DFT results

compound & space group & method & energy to promote an f electron to empty band states (Hubbard-I limit) [eV] \\
\hline
Dy2MgSe4 & Fd-3m, No. 227 & GGA-PBEsol & 5.2 \\